DFT results

orthorhombic CaPtAl₂ [Cmcm, No. 63] by DFT (r2SCAN) → mean Bader charge (Ca) 1.38 e, mean Bader charge (Pt) -3.87 e, mean Bader charge (Al) 1.24 e
orthorhombic Ba₆Ag₃O [Cmc2₁, No. 36] by DFT (r2SCAN) → mean Bader charge (Ba) 1.07 e, mean Bader charge (Ag) -1.64 e, mean Bader charge (O) -1.49 e
trigonal Na₂CeF₆ [P321, No. 150] by DFT (r2SCAN) → mean Bader charge (Na) 0.91 e, mean Bader charge (Ce) 2.67 e, mean Bader charge (F) -0.75 e
triclinic C₄₀H₂₀F₁₀O₆ [P-1, No. 2] by r2SCAN+rVV10 → mean Bader charge (C) 0.31 e, mean Bader charge (H) 0.07 e, mean Bader charge (O) -1.17 e, mean Bader charge (F) -0.67 e
tetragonal RhPt₄Cu₃ [I4/mmm, No. 139] by DFT (r2SCAN) → mean Bader charge (Rh) 0.17 e, mean Bader charge (Pt) -0.34 e, mean Bader charge (Cu) 0.40 e
rhombohedral PdPt₃In₄ [R3, No. 146] by DFT (r2SCAN) → mean Bader charge (Pd) -0.47 e, mean Bader charge (Pt) -0.89 e, mean Bader charge (In) 0.79 e
Sc3As [Cmcm] by DFT (r2SCAN) → mean Bader charge (Sc) 0.78 e, mean Bader charge (As) -2.34 e
orthorhombic BaAg₂Al₅ [Immm, No. 71] by DFT (r2SCAN) → mean Bader charge (Ba) 1.18 e, mean Bader charge (Ag) -2.07 e, mean Bader charge (Al) 0.59 e